According to r²SCAN+U, Fr2MoF6 (I4/mmm, no. 139) has a Mo local moment of 1.09 Bohr magnetons. According to r²SCAN+rVV10, cubic IrP3(100) with a cubic YMg(100) overlayer has a minimum atom–atom distance between film and substrate of 2.55 angstrom and an interface dipole barrier of -2.37 eV. According to r²SCAN + spin-orbit coupling, electrons in La2ScRhO6 (P21/c) has a thermopower S with 1e+18 carriers/cm³ at 900 K of -788 μV K⁻¹, a thermopower S with 1e+19 carriers/cm³ at 900 K of -589 μV K⁻¹, a thermopower S with 1e+20 carriers/cm³ at 900 K of -391 μV K⁻¹ and a thermopower S with 1e+21 carriers/cm³ at 900 K of -197 μV K⁻¹. At the HSE06 + spin-orbit coupling level, the interface of Ga0.875Al0.125As with Ga0.5625In0.4375P, coherently strained to (001)-oriented GaAs shows an electron barrier from Ga0.875Al0.125As into Ga0.5625In0.4375P of 0.119 eV, a hole barrier from Ga0.875Al0.125As into Ga0.5625In0.4375P of 0.396 eV, a calculated E_g(Ga0.875Al0.125As) of 1.44 eV and a calculated E_g(Ga0.5625In0.4375P) of 1.95 eV.